[r2SCAN+rVV10 with dielectric-dependent hybrid r2SCAN band edges] CuGaSe2(110)/Ga2AsP(100) [zincblende (110)] heterojunction (remark: not checked against measurements): valence offset (film less substrate) = -0.01 eV, conduction offset (film less substrate) = -0.54 eV
[r2SCAN+rVV10 with HSE06 band edges] Ge(110)/Ga2AsP(112) [zincblende (110)] heterojunction, coincidence cell 2 (remark: not checked against measurements): valence offset (film less substrate) = 0.85 eV
[HSE06] GaAs(110)/Ge(110) heterojunction: valence offset (film less substrate) = -0.58 eV [experiment: the interface of Ge with GaAs: valence band offset 0.56 eV (in size, (110) face)]
[r2SCAN+rVV10 with HSE06 band edges] C2/c Y2MoO6(100) on Fm-3m BaTe(100): valence offset (film less substrate) = -2.22 eV, conduction offset (film less substrate) = -0.933 eV
[r2SCAN+rVV10 with HSE06 band edges] KPrS2(0001)/LuVO4(100) heterojunction (remark: 4f levels left out): valence offset (film less substrate) = 3.58 eV, conduction offset (film less substrate) = 2.23 eV
[r2SCAN+rVV10 with dielectric-dependent hybrid r2SCAN band edges] AgAlSe2(101)/MgGeP2(101) heterojunction, coincidence cell 2 (remark: this method missed its lab check): valence offset (film less substrate) = -0.55 eV, conduction offset (film less substrate) = -0.03 eV
[r2SCAN+rVV10 with HSE06 band edges] ZnGeP2(100)/Ba4Sb2O(001) heterojunction: valence offset (film less substrate) = -0.35 eV, conduction offset (film less substrate) = 0.56 eV
[r2SCAN+rVV10 with HSE06 band edges] C2/m As2Te3(100) on R-3m Ba3Nb2O8(0001): valence offset (film less substrate) = 1.74 eV, conduction offset (film less substrate) = -3.78 eV